Crystal  Symmetry  Method  Result
EuIrP  #198  r2SCAN meta-GGA  quadrupole asymmetry parameter for europium 0.00; zz component of the P electric-field-gradient tensor in its principal axis system 2.16 ×10²¹ V/m²; quadrupole asymmetry parameter for phosphorus 0.00
MgZn3Se4  #215  r2SCAN meta-GGA  quadrupole asymmetry parameter for selenium 0.00
BaAl3Ge3  Pm-3n  r2SCAN meta-GGA  quadrupole asymmetry parameter for germanium 0.00; magnitude of the Ge quadrupole coupling constant 17.7 MHz; highest Ge NQR frequency 2.95 MHz